C15 LaPt₂
functional: rVV10
formation energy from the elements: -1.08 eV per atom